{"compound": "C12H10Ho2O16", "space_group": "P-1", "method": "r2SCAN+rVV10", "remark": "4f levels left out", "theoretical Eg [eV]": 3.63}